orthorhombic RuTa3N in Cmcm by r2SCAN meta-GGA -> Fermi-level DOS projected onto Ta 5d orbitals (per eV per Ta atom) 0.62, Fermi-level DOS projected onto Ru 4d orbitals (per eV per Ru atom) 0.57, Fermi-level DOS projected onto N 2p orbitals (per eV per N atom) 0.071
orthorhombic Ga3LaGe in Cmcm by r2SCAN meta-GGA (remark: elastically unstable) -> crystal density 6.65 g cm⁻³
monoclinic AlYSe3 in Cm by r2SCAN + SOC -> r2SCAN-calculated gap including spin-orbit effects 1.54 eV
tetragonal TaNaN2 in I-42d by HSE06 hybrid DFT -> theoretical direct gap Eg^dir 3.87 eV
tetragonal AcNaOBr2 in P4/nmm by r2SCAN+rVV10 -> electron effective mass in the ab plane 0.45 m_0
tetragonal Ir9Ti2Sc in P4/mmm, point defect V_{Ir} (q = 0) (site 1 of 4), 48-atom cell by SOGGA11 -> N(E) within ~0.4 eV of EF 0.852 states/eV per atom
orthorhombic PaCeTe4 in Imm2 by r2SCAN+rVV10 -> ħω_p 2.60 eV, r.m.s. Fermi speed 6.18 ×10⁵ m/s, ρ0λ product 54.5 ×10⁻¹⁶ Ω m², minimum unscreened plasma frequency 0.28 eV, max. plasma freq. 4.45 eV, resistivity–mean free path product along the best axis 19.6 ×10⁻¹⁶ Ω m²
triclinic PdBr4Cl in P-1 by HSE06 hybrid DFT -> largest sphere-integrated Pd moment magnitude 0.49 μB, largest sphere-integrated Br moment magnitude 0.20 μB
cubic Zn12CuK in Fm-3c by r2SCAN meta-GGA -> crystal density 6.67 g cm⁻³, decomposition energy (negative if stable) -6 meV atom⁻¹, E_coh 1.71 eV per atom, electronic DOS g(EF) 0.25 per eV per atom
rhombohedral CuRb4CsSb2 in R-3m by r2SCAN+rVV10 -> Sb 5s electron count per atom (filled states) 1.7, centroid of the occupied Sb 5s PDOS (E_VBM = 0) -7.94 eV, Sb 5p electron count per atom (filled states) 4.7, centroid of the occupied Sb 5p PDOS (E_VBM = 0) -0.94 eV
Sc20Zr7N26 in Fm-3m by r2SCAN, from the optical spectrum -> free-carrier plasma frequency ωp 2.86 eV
rhombohedral Ir3LaSi7 in R-3c, (10-11)-oriented surface, terminated by Si over IrSi, from the bulk band edges by r2SCAN meta-GGA -> E_vac − E_CBM 4.0 eV
triclinic Ta6Al8O27F in P1 by r2SCAN meta-GGA -> ratio of bulk to shear moduli (K/G) 1.98, longitudinal elastic wave velocity (vl) 7.25 km s⁻¹, shear-wave speed cs 3.98 km s⁻¹, average sound speed v_avg 4.44 km s⁻¹, Debye temperature 610 K, theoretical minimum κL 1.8 W m⁻¹ K⁻¹
tetragonal ordered Sr0.5Ca0.5MgCu2 in P4/mmm, 2 + 2 superlattice by r2SCAN meta-GGA -> volume per atom 20 Å^3/atom
orthorhombic Ba5B3O9I in C222_1 by PBE0 -> formation energy per atom -2.8 eV per atom
tetragonal CoSc2 in I4/mmm by r2SCAN meta-GGA (remark: metallic, and in good metals electrons carry most of the heat) -> ratio of bulk to shear moduli (K/G) 1.56, longitudinal elastic wave velocity (vl) 5.72 km s⁻¹, shear-wave speed cs 3.36 km s⁻¹, average sound speed v_avg 3.72 km s⁻¹, Debye temperature 415 K, theoretical minimum κL 0.97 W m⁻¹ K⁻¹
Rb2MgFeH6 in P-3m1, (11-20) surface, 6.0 Å film by HSE12s -> theoretical direct band gap 2.906 eV
bixbyite indium(III) oxide, Ru_{i} diffusion, q = +2 by RPA+ on r2SCAN's orbitals (remark: At the highest saddle the closed shell isn't the lowest electronic state; If the spin changes on the way, to 2 unpaired electrons, the barrier in r2SCAN could be as low as 2.16 eV; r2SCAN's gap at that k-point is only 0.24 eV in one structure, and the RPA is unsure at small gaps; this method missed its lab check) -> migration energy Em for 3D transport 2.88 eV
tetragonal ordered LiGa0.5Al0.5Te2 in I-4 by r2SCAN+rVV10 -> Al quadrupolar coupling constant CQ (absolute value) 0.724 MHz, highest pure quadrupole resonance frequency of aluminum 0.217 MHz, zz component of the Te electric-field-gradient tensor in its principal axis system -33.2 ×10²¹ V/m², asymmetry parameter of the electric field gradient at Te 0.88
ZnInAsTe in R3m, Zn vacancy, in the growth that favours it most by r2SCAN+rVV10 with HSE06 band edges -> defect formation energy of the +2 charge state for EF at the valence band edge 2.36 eV, defect formation energy of the 0 charge state for EF at the valence band edge 2.31 eV, defect formation energy of the -1 charge state for EF at the valence band edge 2.34 eV, defect formation energy of the -2 charge state for EF at the valence band edge 2.48 eV
Zn3Fe2Al4O12 in C2/m by r2SCAN+U -> energy separation to the next valence band of the same spin 0.01 eV
orthorhombic NiVTa in Amm2 by r2SCAN meta-GGA -> compression modulus 223 GPa
orthorhombic Sn4NiEr in Cmmm by r2SCAN meta-GGA (remark: 4f moments left out) -> net magnetization 0.0 μ_B/atom
SrSe2 in C2/c by r2SCAN+rVV10 -> energy above the convex hull 33 meV atom⁻¹, E_coh 4.01 eV per atom, crystal density 4.72 g cm⁻³